PBE predicts that LiNi2Si [Fm-3m] has an enthalpy of formation of -0.51 eV/atom.
PBEsol predicts that B4PAsSb2 [I-42m, tetragonal] has an enthalpy of formation of 0.16 eV/atom.
r2SCAN predicts that IrAgCu2 [I-4m2, tetragonal] has an enthalpy of formation of 0.32 eV/atom.
r2SCAN predicts that Hf2TcIr [Amm2, orthorhombic] has an enthalpy of formation of -0.48 eV/atom.
r2SCAN gives PbTa2O6 [P-31m] (remark: doubtful: it includes the strain energy of another functional's geometry) an enthalpy of formation of -2.78 eV/atom.
r²SCAN+D4 gives N2BrCl [Imma, orthorhombic] an enthalpy of formation of -0.05 eV/atom.
r2SCAN predicts that YNi2Ga2 [I4/mmm] has an enthalpy of formation of -0.58 eV/atom.
rSCAN predicts that MoSiC2 [P-4m2] (remark: doubtful: it includes the strain energy of another functional's geometry) has an enthalpy of formation of 0.37 eV/atom.